PBEsol predicts that SrAlSn (P63mc) has an ω_log of 9.8 meV, a London penetration depth λ_L in the clean limit of 68 nm, an intrinsic coherence length ξ_0 of 498 nm, a superconducting gap variation over the Fermi surface of 58 %, a λ_ep⟨(ħω)²⟩ of 105 meV² and a thermodynamic critical field H_c at 0 K of 7 mT.
PBEsol gives Ca2GaSi3 (P3m1) an ω_log of 12.1 meV, a London penetration depth λ_L in the clean limit of 56 nm, an intrinsic coherence length ξ_0 of 59 nm, a superconducting gap variation over the Fermi surface of 36 % and a λ_ep⟨(ħω)²⟩ of 392 meV².
PBEsol predicts that TlInPb2 (P4/mmm) has an ω_log of 4.7 meV, a London penetration depth λ_L in the clean limit of 36 nm, an intrinsic coherence length ξ_0 of 180 nm, a superconducting gap variation over the Fermi surface of 27 % and a λ_ep⟨(ħω)²⟩ of 40 meV².
PBEsol gives BaCuP (P63/mmc) an ω_log of 15.1 meV and a λ_ep⟨(ħω)²⟩ of 68 meV².